formula, symmetry, functional, result
TaTiNb4Si4, P4/m, r²SCAN, conventional cell volume 156.5 Å³; number of formula units Z 1
ordered CoGe0.25Si0.75, "R3, No. 146", r²SCAN, "unit cell volume (hexagonal axes, 24 atoms) 261.3 Å³"
3R-MoTe2, R3m, r²SCAN+rVV10, conventional cell volume (hexagonal axes) 232.4 Å³; number of formula units Z 3; volume per atom 25.82 Å³
HgThV2O8, "I-4m2, No. 119", r²SCAN, unit cell volume (24 atoms) 341.5 Å³; volume per atom 14.23 Å³
ordered Mg0.5Zn0.5O, "P6_3mc, No. 186", vdW-DF-C09, unit-cell volume (8 atoms) 95.93 Å³
GeSi5N8, F-43m, r²SCAN, unit cell volume 476.3 Å³; number of atoms in the cell 56
rutile niobium dioxide, -, RPBE, cell volume V 73.09 Å³; number of formula units Z 2
InAlPAs, "P3m1, No. 156", AM05, conventional cell volume 98.03 Å³; number of formula units Z 1